Calculated properties

compound, symmetry, method, remark, result, lab value
BaPd, "Pnma, no. 62", r2SCAN, -, energy above hull 23 meV/atom; cohesive energy 3.63 eV/atom; states at Fermi level 0.16 per eV per atom; unenhanced Sommerfeld coefficient 0.74 mJ/(mol K²); density 6.62 g/cm³, -
Fe-doped Ag3In (Fe on 3/15 Ag sites), -, r2SCAN, it fails the test of stability, volume change on forming from the elements -5.70 %; heat of formation 0.0676 eV/atom; energy above competing phases 0.11 eV/atom, -
Sb2SrTi, "R-3m, no. 166", PBEsol+DMFT, -, electronic heat capacity coefficient γ 3.652 mJ/(mol K²), -
MnFeGa, Pnma, r2SCAN, -, energy above hull 13 meV/atom; cohesive energy 3.74 eV/atom; states at Fermi level 0.40 per eV per atom; unenhanced Sommerfeld coefficient 2.85 mJ/(mol K²); density 7.57 g/cm³, -
Nb15Mo, Cmmm, r2SCAN, -, energy above hull 6 meV/atom; cohesive energy 6.39 eV/atom; states at Fermi level 1.30 per eV per atom; unenhanced Sommerfeld coefficient 49.0 mJ/(mol K²); density 8.66 g/cm³, -
ordered CdTe0.25Se0.75, "P-43m, no. 215", PET-OMAD-S (machine-learned potential), -, mean linear thermal expansion coefficient at 300 K 3.902 10⁻⁶/K; mean Grüneisen parameter at 300 K 0.413; heat capacity at constant pressure at 300 K 48.38 J/(mol K); entropy at 298.15 K 88.72 J/(mol K), -
Al3Np, "Pm-3m, no. 221", r2SCAN, -, energy above hull 30 meV/atom; cohesive energy 4.13 eV/atom; states at Fermi level 0.48 per eV per atom; unenhanced Sommerfeld coefficient 4.48 mJ/(mol K²); density 6.80 g/cm³; formation energy with spin-orbit coupling -0.344 eV/atom, density 6.817 g/cm³ (X-ray density)
CrO6TeY, "P-31c, no. 163", r2SCAN+U, -, isochoric heat capacity (50 K) 18.0 J/(mol K); isochoric heat capacity (100 K) 56.7 J/(mol K); isochoric heat capacity (200 K) 122.4 J/(mol K); isochoric heat capacity (298 K) 162.9 J/(mol K); isochoric heat capacity (600 K) 205.2 J/(mol K); isochoric heat capacity (1000 K) 216.9 J/(mol K), -
Ga2GeRu3, "Cmmm, no. 65", r2SCAN, -, energy above hull 0.0 meV/atom; cohesive energy 5.06 eV/atom; states at Fermi level 0.68 per eV per atom; unenhanced Sommerfeld coefficient 9.66 mJ/(mol K²); density 10.57 g/cm³, -
Ge2Mn5, "Ibam, no. 72", r2SCAN, -, isochoric heat capacity (50 K) 44.8 J/(mol K); isochoric heat capacity (100 K) 109.9 J/(mol K); isochoric heat capacity (200 K) 153.3 J/(mol K); isochoric heat capacity (298 K) 164.5 J/(mol K); isochoric heat capacity (600 K) 172.2 J/(mol K); isochoric heat capacity (1000 K) 173.6 J/(mol K), -
Ru5Si2VY2, "P4/mbm, no. 127", r2SCAN, -, energy above hull 8 meV/atom; cohesive energy 6.01 eV/atom; states at Fermi level 0.32 per eV per atom; unenhanced Sommerfeld coefficient 7.4 mJ/(mol K²); density 8.40 g/cm³, -
MgPd14Cu, Amm2, r2SCAN, -, energy above hull 27 meV/atom; cohesive energy 4.06 eV/atom; states at Fermi level 1.04 per eV per atom; unenhanced Sommerfeld coefficient 39.4 mJ/(mol K²); density 11.05 g/cm³, -
NdRbTe2, "R-3m, no. 166", r2SCAN+rVV10, -, isochoric heat capacity (50 K) 59.6 J/(mol K); isochoric heat capacity (100 K) 86.4 J/(mol K); isochoric heat capacity (200 K) 96.0 J/(mol K); isochoric heat capacity (298 K) 98.0 J/(mol K); isochoric heat capacity (600 K) 99.2 J/(mol K); isochoric heat capacity (1000 K) 99.6 J/(mol K), -
BaPt2Si2, "C2/m, no. 12", r2SCAN, -, energy above hull 101 meV/atom; cohesive energy 5.48 eV/atom; states at Fermi level 0.28 per eV per atom; unenhanced Sommerfeld coefficient 3.25 mJ/(mol K²); density 8.63 g/cm³; formation energy with spin-orbit coupling -0.913 eV/atom, -
Co4HfRh, "F-43m, no. 216", PBEsol+DMFT, -, electronic heat capacity coefficient γ 77.40 mJ/(mol K²), -
LaNiZn, P-62m, "r2SCAN, harmonic", -, ratio of the lowest phonon gap's upper edge to its lower (1 if there is no gap) by r2SCAN 1.22; zero-point energy by r2SCAN 19.5 meV per atom; vibrational entropy at 298 K by r2SCAN 132.3 J/(mol K), -